Computed values

At the DFT-r2SCAN level, SrAu₂Ga in R-3m, rhombohedral shows a color coordinate L* of 85, an a* value of -6, a CIELAB yellow-blue coordinate b* of 24 and a C*ab of 24.
According to DFT-r2SCAN, Ba2InAl in Amm2 has a color coordinate L* of 72, an a* value of 1, a CIELAB yellow-blue coordinate b* of 1 and a C*ab of 2.
According to r²SCAN+rVV10, AcPdSb in P6₃/mmc, hexagonal has a color coordinate L* of 73, an a* value of 1, a CIELAB yellow-blue coordinate b* of 11 and a C*ab of 11.
According to r²SCAN+rVV10, TaTeS in P2₁/m, monoclinic has a color coordinate L* of 64, an a* value of 2, a CIELAB yellow-blue coordinate b* of 3 and a C*ab of 4.